Task: estimate the r2SCAN+U result for BaCoDy2O5 (space group Pnma).
Answer: n(Ba 5p) per atom summed over filled states 5.9, occupied Ba 5p band centre relative to the VBM -11.61 eV, n(Dy 5d) per atom summed over filled states 1.3, occupied Dy 5d band centre relative to the VBM -3.14 eV, n(Co 3d) per atom summed over filled states 7.2 and occupied Co 3d band centre relative to the VBM -2.90 eV

Task: estimate the hybrid DFT (HSE06) result for AsBa4BiO (space group I4mm).
Answer: calculated minimum vertical gap between the valence and conduction bands 1.12 eV, calculated energy gap including spin-orbit interaction 0.70 eV and calculated SOC-corrected minimum direct gap 0.70 eV

Q: What does r2SCAN+rVV10 give for Br6K2Np (space group P-31m)?
A: The Np spin moment magnitude (with SOC) is 2.82 Bohr magnetons and the spin contribution to the total magnetic moment with SOC is 2.88 μB per formula unit.

Q: What does r2SCAN+rVV10 with HSE06 band edges give for Pnnm FeAs2(101) on F-43m InP(100)?
A: The hole barrier from FeAs2 into InP is 0.44 eV and the electron barrier from InP into FeAs2 is 0.38 eV.

Q: What does DFT (r2SCAN) give for an Al2Mg3Pd4(10-11) slab (space group P-3m1) (10.3 Å thick film)?
A: The average DOS within approximately ±0.2 eV of the Fermi level is 0.376 states/eV per atom.

Q: What does r2SCAN with HSE06 band edges give for a N vacancy defect (VN) in N6Ta3Y (space group P21/m) (at (0.47, 0.25, 0.1) on a 2e lattice site) (remark: further charges may be stable)?
A: The E(3+/2+) - E_VBM is 1.28 eV, the E_CBM - E(3+/2+) is 0.01 eV, the E(2+/+) - E_VBM is 1.29 eV, the E_CBM - E(2+/+) is 0.00 eV, the E(+/0) - E_VBM is 1.29 eV and the E_CBM - E(+/0) is 0.00 eV.

Q: What does DFT (r2SCAN) give for AgCa4Pd3 (space group P4/mmm)?
A: The principal EFG component Vzz at the Ca site is -0.40 ×10²¹ V/m², the quadrupole asymmetry parameter for calcium is 0.66, the Ca quadrupolar coupling constant CQ (absolute value) is 0.399 MHz and the position of the highest-frequency peak in the calcium NQR spectrum is 0.082 MHz.

Task: estimate the DFT (r2SCAN) result for an InMg2Sr3(0001) slab (space group P-3m1) (Mg termination above Sr and Mg and, on the other side, Sr termination above Mg).
Answer: mean surface energy γ 0.61 J m-2 and half the trace of the mean surface stress tensor (tensile positive) 0.2 N/m